sodium orthotellurate (Na6TeO6) in P2_1/c, monoclinic
functional: derived from diffusion Monte Carlo on cohesion (with LDA's fixed nodes) and from the RPA on formation and cohesion (on r2SCAN's orbitals)
RPA underestimation of the cohesive energy: 0.05 eV per atom

Mg3Se2S in P-3m1
functional: derived from diffusion Monte Carlo on cohesion (with LDA's fixed nodes) and from the RPA on formation and cohesion (on r2SCAN's orbitals)
RPA underestimation of the cohesive energy: 0.19 eV per atom

Al2CS in I-42d
functional: derived from diffusion Monte Carlo on cohesion (with LDA's fixed nodes) and from the RPA on formation and cohesion (on r2SCAN's orbitals)
RPA underestimation of the cohesive energy: 0.26 eV per atom

Ba2OI2 in Ibam, orthorhombic
functional: derived from diffusion Monte Carlo on cohesion (with LDA's fixed nodes) and from the RPA on formation and cohesion (on r2SCAN's orbitals)
RPA underestimation of the cohesive energy: 0.19 eV per atom